Crystal  Space group  Method  Result
SrClBr  R-3m  LDA  cell volume V (hexagonal axes) 518.0 Å³; number of atoms in the cell 18
TaNb12In3  Fm-3  r2SCAN  cell volume V 1190 Å³; number of atoms in the cell 64
SnSi2  I41/amd  PW91  cell volume V (Z = 4) 243.1 Å³
CsCl-type TlCl  -  PBE  cell volume V 59.17 Å³; number of atoms in the cell 2
Cs2BaCdAs2  P-4m2  r2SCAN  cell volume V 229.9 Å³; number of formula units Z 1
HfOsBe4  F-43m  r2SCAN  cell volume V (24 atoms) 260.6 Å³
BiTeOF7  P-1  HSE06  cell volume V 396.8 Å³; number of formula units Z 2
HgBe2SSe2  P3m1  HSE06  cell volume V (6 atoms) 118.0 Å³; volume per atom 19.66 Å³
ZB GaAs  -  GFN1-xTB (tight binding)  cell volume V 192.7 Å³; number of formula units Z 4; volume per atom 24.09 Å³
IrNi  R-3m  r2SCAN  cell volume V (hexagonal axes, Z = 3) 75.39 Å³; volume per atom 12.56 Å³
Zr5Ga  P-62m  r2SCAN  cell volume V (6 atoms) 131.3 Å³
LuWN3  Pna21  r2SCAN+rVV10  cell volume V (20 atoms) 231.2 Å³
PrCoCuB2  F222  PET-OMat-S (machine-learned potential)  cell volume V 265.1 Å³; number of atoms in the cell 20
AuIn2AsTe2  I-4m2  r2SCAN+D4  cell volume V (12 atoms) 376.3 Å³
Pd2NiAg2Cu7  Pmm2  LDA  cell volume V 147.3 Å³; number of atoms in the cell 12; volume per atom 12.28 Å³
AlTaN2O  Fmmm  MACE-MPA-0 (machine-learned potential)  cell volume V (Z = 8) 471.8 Å³